First-principles data

CdK2NpSe4 [P2/m, No. 10] by r2SCAN+rVV10 -> energy offset ΔE to the next same-spin valence band 0.23 eV
Cu2MnGeTe2S2 [Fmm2] by r2SCAN meta-GGA -> energy offset ΔE to the next same-spin valence band 0.16 eV
Cs3NpSc2Te6 [C2/m, No. 12] by r2SCAN+rVV10 -> energy offset ΔE to the next same-spin valence band 0.14 eV
Ca2MnO4 [Cmce] by r2SCAN+U -> energy offset ΔE to the next same-spin valence band 0.03 eV
FeMo4O15Sr5 [P1, No. 1] by r2SCAN+U -> energy offset ΔE to the next same-spin valence band 0.04 eV
Cl3NiRb [P63/mmc, No. 194] by r2SCAN+U -> energy offset ΔE to the next same-spin valence band 0.00 eV
KNaTcBr6 [P-31c] by r2SCAN+rVV10 -> energy offset ΔE to the next same-spin valence band 0.00 eV
Cl6NpPbTl [P-31c, No. 163] by r2SCAN+rVV10 -> energy offset ΔE to the next same-spin valence band 0.00 eV, absolute energy difference between the majority- and minority-spin VBMs 1.82 eV
LiTl3U3S8 [R-3m] by r2SCAN+rVV10 -> energy offset ΔE to the next same-spin valence band 0.00 eV
F6MgRu [P-31c, No. 163] by r2SCAN meta-GGA -> energy offset ΔE to the next same-spin valence band 0.63 eV
La2NiO6Sc [P21/c, No. 14] by r2SCAN+U -> energy offset ΔE to the next same-spin valence band 0.00 eV
CuLi2O7P2 [C2/c, No. 15] by r2SCAN meta-GGA -> energy offset ΔE to the next same-spin valence band 0.26 eV
AgCs2O4Pt [Amm2, No. 38] by r2SCAN meta-GGA -> energy offset ΔE to the next same-spin valence band 0.20 eV
Ca2MnTiO6 [I4/m] by r2SCAN+U -> energy offset ΔE to the next same-spin valence band 0.00 eV
Ba2O5Rh [Pnma, No. 62] by r2SCAN meta-GGA -> energy offset ΔE to the next same-spin valence band 0.00 eV
Tb3OsO7 [Cmcm] by r2SCAN meta-GGA -> energy offset ΔE to the next same-spin valence band 0.00 eV